Calculated properties

## O5 Ta2 [Pmmn, #59]
PBEsol results
unit cell volume: 193.5 Å³
number of formula units Z: 2

## Ag5 Au3 [P2/m, #10]
HSE03 results
volume of the unit cell: 141.1 Å³
number of formula units Z: 1

## Al2 Ge2 Sr1 [Fmmm, #69]
r2SCAN results
remark: doubtful: it relaxed to a cell whose proportions differ from the given one's by over 8%
cell volume: 447.4 Å³
number of formula units Z: 4

## Cd1 Hf2 [I4/mmm, #139]
TPSS results
unit cell volume (6 atoms): 128.0 Å³

## CrSi2-type NbGe$_{2}$
PBE results
cell volume (9 atoms): 147.6 Å³

## Al1 Cu1 La1 Zn2 [Imm2, #44]
PET-OMat-S (machine-learned potential) results
unit cell volume: 193.3 Å³
number of atoms in the cell: 10

## Mg2 S3 Zn1 [P$\bar{3}$m1, #164]
AM05 results
unit cell volume: 102.7 Å³
number of atoms in the cell: 6

## Cu1 Sc5 Se4 [I4/m, #87]
r2SCAN results
unit cell volume: 403.0 Å³
number of atoms in the cell: 20
volume per atom: 20.15 Å³